[r2SCAN] TiP2 (Pnma): field gradient Vzz (Ti) = -1.80 ×10²¹ V/m², field gradient's asymmetry (Ti) = 0.36, quadrupole coupling size (Ti) = 10.8 MHz, highest NQR line (Ti) = 2.28 MHz